Simulation summary

r²SCAN+U gives MnMg₂AsO₆ (P1) a bulk over shear modulus of 1.78, a longitudinal sound speed of 8.18 km/s, a transverse sound speed of 4.64 km/s, a mean sound speed of 5.16 km/s, a Debye temperature of 718 K and a minimum lattice thermal conductivity of 2.1 W/(m K). HSE06 gives Mn(Sb) in LaBa₂SbO₆ (R3̄) (remark: further charges may be stable) a transition level above valence band (+2/0) of 0.51 eV, a transition level below conduction band (+2/0) of 5.34 eV, a transition level above valence band (0/-1) of 0.78 eV, a transition level below conduction band (0/-1) of 5.07 eV, a transition level above valence band (-1/-2) of 3.39 eV and a transition level below conduction band (-1/-2) of 2.46 eV. PBEsol predicts that Sc₂AgLiSe₃Te (P1) has a static dielectric constant of 9.4. rVV10 predicts that AuNO₂F₆ (P2/m) (external pressure of 2 GPa) has a lowest optical phonon at the zone centre (negative if imaginary) of 38.23 cm⁻¹. HSE06 + SOC gives the junction between AlSb₀.₁₈₇₅As₀.₈₁₂₅ and In₀.₁₂₅Al₀.₄₃₇₅Ga₀.₄₃₇₅As grown on InP(001) an electron barrier from the first layer into the second of -0.091 eV, a hole barrier from the first layer into the second of -0.102 eV, a theoretical first layer's gap of 1.491 eV and a theoretical second layer's gap of 1.298 eV. r²SCAN+rVV10 shifted to the HSE06 gap predicts that C₁₀H₁₀O₁₂Zn₂ (P2₁/c) has an onset of direct absorption at 1 per μm of 4.27 eV, a theoretical onset above band gap of 0.01 eV, an onset of direct absorption at 10 per μm of 4.42 eV, a direct absorption at 589 nm of 0.00 per μm and an efficiency of an ideal solar cell 0.5 μm thick by direct absorption of 0.0 %. r²SCAN+rVV10 predicts that a Cmce Ga(001)/Fm3̄m SrO(100) stack (remark: this method failed a lab check: work of separation) has a work of separation of 1.00 J/m². HSE06 + SOC gives conduction electrons in ZnCu₂SiSe₃S (Cm) a Seebeck coefficient at 300 K (doping 1e+18 per cm³) of -272 μV/K, a Seebeck coefficient at 300 K (doping 1e+19 per cm³) of -105 μV/K and a Seebeck coefficient at 300 K (doping 1e+20 per cm³) of -44 μV/K. r2SCAN gives Mn3Si4 (I4/mmm) a lowest optical phonon at the zone centre (negative if imaginary) of 75.62 cm⁻¹. r2SCAN gives NiCoLaGe₂ (I4̄m2) (remark: metallic, and in good metals electrons carry most of the heat) a bulk over shear modulus of 1.60, a longitudinal sound speed of 5.12 km/s, a transverse sound speed of 2.99 km/s, a mean sound speed of 3.32 km/s, a Debye temperature of 381 K and a minimum lattice thermal conductivity of 0.92 W/(m K). r²SCAN with HSE06 band edges predicts that V(As) in CuPt-ordered Ga₀.₅Al₀.₅As (R3m) (Wyckoff position 3a at (0, 0, 0.62), chemical potentials most favourable to the defect) (remark: further charges may be stable) has a formation energy with Fermi level at valence band top (charge -3) of 6.86 eV. r²SCAN+rVV10 gives C₁₄H₁₄N₄O₂ (P2₁/c) a mean Bader charge (C) of 0.42 e, a mean Bader charge (H) of 0.14 e, a mean Bader charge (O) of -1.24 e and a mean Bader charge (N) of -1.32 e.